Computed values

DFT-r2SCAN predicts that Ga2InSc3 [P4/mmm, No. 123] has a ΔE_hull of 35 meV atom⁻¹, an atomization energy per atom of 3.97 eV atom⁻¹, a total density of states (TDOS) at EF of 0.56 per eV per atom, an unrenormalized Sommerfeld coefficient γ0 of 7.98 mJ/(mol K²) and a mass density of 5.44 g/cc.
DFT-r2SCAN predicts that CaIn7Pt2 [I4/mmm, No. 139] has a ΔE_hull of 67 meV atom⁻¹, an atomization energy per atom of 3.50 eV atom⁻¹, a total density of states (TDOS) at EF of 0.46 per eV per atom, an unrenormalized Sommerfeld coefficient γ0 of 10.9 mJ/(mol K²), a mass density of 8.64 g/cc and an E_form (SOC) of -0.468 eV atom⁻¹.
DFT-r2SCAN predicts that Al4Au3GeY2 [P-4m2, No. 115] has a ΔE_hull of 34 meV atom⁻¹, an atomization energy per atom of 4.38 eV atom⁻¹, a total density of states (TDOS) at EF of 0.34 per eV per atom, an unrenormalized Sommerfeld coefficient γ0 of 8.0 mJ/(mol K²), a mass density of 8.13 g/cc and an E_form (SOC) of -0.737 eV atom⁻¹.
DFT-r2SCAN predicts that Ca3Ga4 [Immm, No. 71] has a ΔE_hull of 12 meV atom⁻¹, an atomization energy per atom of 3.07 eV atom⁻¹, a total density of states (TDOS) at EF of 0.53 per eV per atom, an unrenormalized Sommerfeld coefficient γ0 of 8.82 mJ/(mol K²) and a mass density of 3.83 g/cc.
DFT-r2SCAN predicts that Mg8Pd4Sr [I4/mmm, No. 139] has a ΔE_hull of 39 meV atom⁻¹, an atomization energy per atom of 2.92 eV atom⁻¹, a total density of states (TDOS) at EF of 0.40 per eV per atom, an unrenormalized Sommerfeld coefficient γ0 of 12.3 mJ/(mol K²) and a mass density of 4.60 g/cc.
r2SCAN+rVV10 gives Er5Sb3 [Pnma, No. 62] (remark: 4f levels left out) a ΔE_hull of 0.0 meV atom⁻¹, a total density of states (TDOS) at EF of 0.63 per eV per atom, an unrenormalized Sommerfeld coefficient γ0 of 11.92 mJ/(mol K²), a mass density of 9.36 g/cc and an E_form (SOC) of -1.064 eV atom⁻¹.
DFT-r2SCAN predicts that B2Ca2Rh5Ti [P4/mbm, No. 127] has a ΔE_hull of 18 meV atom⁻¹, an atomization energy per atom of 5.51 eV atom⁻¹, a total density of states (TDOS) at EF of 0.29 per eV per atom, an unrenormalized Sommerfeld coefficient γ0 of 6.8 mJ/(mol K²) and a mass density of 7.84 g/cc.
DFT-r2SCAN predicts that Rh3SiB [P21/m] has a ΔE_hull of 64 meV atom⁻¹, an atomization energy per atom of 6.00 eV atom⁻¹, a total density of states (TDOS) at EF of 0.51 per eV per atom, an unrenormalized Sommerfeld coefficient γ0 of 6.05 mJ/(mol K²) and a mass density of 9.61 g/cc.
DFT-r2SCAN gives Ge2Rh2Tm [I4/mmm, No. 139] a ΔE_hull of 9 meV atom⁻¹, a total density of states (TDOS) at EF of 0.46 per eV per atom, an unrenormalized Sommerfeld coefficient γ0 of 5.45 mJ/(mol K²) and a mass density of 10.11 g/cc.
DFT-r2SCAN gives Ag2InMg7 [P3m1, No. 156] a ΔE_hull of 79 meV atom⁻¹, an atomization energy per atom of 2.07 eV atom⁻¹, a total density of states (TDOS) at EF of 0.35 per eV per atom, an unrenormalized Sommerfeld coefficient γ0 of 8.4 mJ/(mol K²) and a mass density of 3.71 g/cc.
DFT-r2SCAN gives Au2In3Y2 [C2/m, No. 12] a ΔE_hull of 75 meV atom⁻¹, an atomization energy per atom of 3.87 eV atom⁻¹, a total density of states (TDOS) at EF of 0.41 per eV per atom, an unrenormalized Sommerfeld coefficient γ0 of 6.79 mJ/(mol K²), a mass density of 9.35 g/cc and an E_form (SOC) of -0.704 eV atom⁻¹.
DFT-r2SCAN gives BaScO3 [Pm-3m] a ΔE_hull of 101 meV atom⁻¹, an atomization energy per atom of 5.96 eV atom⁻¹, a total density of states (TDOS) at EF of 0.69 per eV per atom, an unrenormalized Sommerfeld coefficient γ0 of 8.10 mJ/(mol K²) and a mass density of 5.25 g/cc.
r2SCAN+rVV10 gives KPdPuSe3 [Cmcm, No. 63] a ΔE_hull of 75 meV atom⁻¹, an atomization energy per atom of 4.14 eV atom⁻¹, a total density of states (TDOS) at EF of 0.42 per eV per atom, an unrenormalized Sommerfeld coefficient γ0 of 5.88 mJ/(mol K²), a mass density of 6.72 g/cc and an E_form (SOC) of -1.278 eV atom⁻¹.
r2SCAN+rVV10 gives Am2CuFrS4 [Cmcm, No. 63] a ΔE_hull of 0.0 meV atom⁻¹, a total density of states (TDOS) at EF of 0.63 per eV per atom, an unrenormalized Sommerfeld coefficient γ0 of 11.76 mJ/(mol K²), a mass density of 7.40 g/cc and an E_form (SOC) of -1.674 eV atom⁻¹.
r2SCAN+U predicts that CuIrO5Sr [C2/c, No. 15] has a ΔE_hull of 49 meV atom⁻¹, a total density of states (TDOS) at EF of 0.04 per eV per atom, an unrenormalized Sommerfeld coefficient γ0 of 0.80 mJ/(mol K²), a mass density of 6.91 g/cc and an E_form (SOC) of -1.460 eV atom⁻¹.
DFT-r2SCAN gives CuLaNi3Zn [P2/m, No. 10] a ΔE_hull of 4 meV atom⁻¹, an atomization energy per atom of 4.16 eV atom⁻¹, a total density of states (TDOS) at EF of 0.33 per eV per atom, an unrenormalized Sommerfeld coefficient γ0 of 4.68 mJ/(mol K²) and a mass density of 8.31 g/cc.
DFT-r2SCAN predicts that Cu2InRuY4 [R-3m, No. 166] has a ΔE_hull of 27 meV atom⁻¹, an atomization energy per atom of 4.49 eV atom⁻¹, a total density of states (TDOS) at EF of 0.49 per eV per atom, an unrenormalized Sommerfeld coefficient γ0 of 9.12 mJ/(mol K²) and a mass density of 6.60 g/cc.
DFT-r2SCAN gives La3RuIn [P63/mmc] a ΔE_hull of 0.0 meV atom⁻¹, an atomization energy per atom of 4.60 eV atom⁻¹, a total density of states (TDOS) at EF of 0.49 per eV per atom, an unrenormalized Sommerfeld coefficient γ0 of 5.75 mJ/(mol K²) and a mass density of 6.98 g/cc.
DFT-r2SCAN predicts that Mo2P [P21/m, No. 11] has a ΔE_hull of 12 meV atom⁻¹, an atomization energy per atom of 5.34 eV atom⁻¹, a total density of states (TDOS) at EF of 0.50 per eV per atom, an unrenormalized Sommerfeld coefficient γ0 of 3.51 mJ/(mol K²) and a mass density of 8.32 g/cc.
DFT-r2SCAN predicts that MgRhIn5 [P4/mmm] has a ΔE_hull of 60 meV atom⁻¹, an atomization energy per atom of 2.95 eV atom⁻¹, a total density of states (TDOS) at EF of 0.38 per eV per atom, an unrenormalized Sommerfeld coefficient γ0 of 6.23 mJ/(mol K²) and a mass density of 7.39 g/cc.
DFT-r2SCAN predicts that CaCoGa4 [Pmma, No. 51] has a ΔE_hull of 22 meV atom⁻¹, an atomization energy per atom of 3.41 eV atom⁻¹, a total density of states (TDOS) at EF of 0.26 per eV per atom, an unrenormalized Sommerfeld coefficient γ0 of 3.72 mJ/(mol K²) and a mass density of 6.16 g/cc.
DFT-r2SCAN gives O6RuScSr [P312, No. 149] a ΔE_hull of 155 meV atom⁻¹, an atomization energy per atom of 5.38 eV atom⁻¹, a total density of states (TDOS) at EF of 0.33 per eV per atom, an unrenormalized Sommerfeld coefficient γ0 of 7.02 mJ/(mol K²) and a mass density of 4.29 g/cc.
DFT-r2SCAN predicts that AuP4Sn5 [I4/mmm, No. 139] has a ΔE_hull of 62 meV atom⁻¹, an atomization energy per atom of 3.34 eV atom⁻¹, a total density of states (TDOS) at EF of 0.39 per eV per atom, an unrenormalized Sommerfeld coefficient γ0 of 9.2 mJ/(mol K²), a mass density of 6.98 g/cc and an E_form (SOC) of -0.004 eV atom⁻¹.
DFT-r2SCAN predicts that NiY2Zn16 [R3m, No. 160] has a ΔE_hull of 25 meV atom⁻¹, an atomization energy per atom of 2.20 eV atom⁻¹, a total density of states (TDOS) at EF of 0.35 per eV per atom, an unrenormalized Sommerfeld coefficient γ0 of 16.0 mJ/(mol K²) and a mass density of 7.36 g/cc.